DFT results

crystal, space group, system, method, remark, result
CaFe4Sb12, Im-3, -, DFT (PBEsol), -, net magnetic moment 0.11 μB per atom
MoCs2I3Br3, "P3m1, trigonal", 1 + 1 superlattice, AM05, -, net magnetic moment 0.22 μB per atom
TiPt2S5Se, P3m1, -, DFT (LDA), -, density of states within about 0.2 eV of the Fermi level 0.119 states/eV per atom
Zn3O5C, "C2, monoclinic", -, r2SCAN+rVV10, -, density 5.10 g/cm³; energy above competing phases 47 meV/atom; cohesive energy 4.60 eV/atom
potassium calcium beryllium fluoride KCaBeF5, "C2/c, monoclinic", -, DFT (r2SCAN), -, quadrupole coupling size (Ca) 5.17 MHz; highest NQR line (Ca) 1.07 MHz; field gradient Vzz (Be) 0.033 ×10²¹ V/m²; field gradient's asymmetry (Be) 0.59; quadrupole coupling size (Be) 0.043 MHz; highest NQR line (Be) 0.023 MHz
dysprosium tin germanide DySnGe, "Cmcm, orthorhombic", -, DFT (r2SCAN), -, absorption of a small sphere in water (400 to 700 nm) 15 μm²/μm³; absorption of a small sphere in water (700 to 1350 nm) 5.6 μm²/μm³
barium palladium copper phosphide Ba2PdCuP2, "P-6m2, hexagonal", -, hybrid DFT (HSE06), -, calculated band gap 0.00 eV
intermetallic HfAu2, "I4/mmm, tetragonal", -, OFR2, -, volume 18.0 Å³ per atom
SrHfO3(001) (Pnma) grown on CuInS2(110) (I-42d), -, -, r2SCAN+rVV10, -, work of separation 1.16 J/m²; shortest distance across 2.17 Å; interface dipole -0.245 eV
molybdenum platinum silicide MoPt2Si3, "Pmc21, orthorhombic", -, DFT (r2SCAN), "metallic, and in good metals electrons carry most of the heat", electronic thermal conductivity by Wiedemann Franz at 300 K 34 W/(m K); bulk over shear modulus 2.02; longitudinal sound speed 5.67 km/s; transverse sound speed 3.10 km/s; mean sound speed 3.45 km/s; Debye temperature 420 K; minimum lattice thermal conductivity 1.1 W/(m K)
KCa2IO6, Pmn21, -, DFT (r2SCAN), -, field gradient Vzz (K) -5.83 ×10²¹ V/m²; field gradient's asymmetry (K) 0.06; quadrupole coupling size (K) 8.50 MHz; highest NQR line (K) 4.25 MHz; field gradient Vzz (Ca) -2.30 ×10²¹ V/m²; field gradient's asymmetry (Ca) 0.70
Sb2TeCl, "R-3m, rhombohedral", -, r2SCAN+rVV10, -, calculated band gap 0.06 eV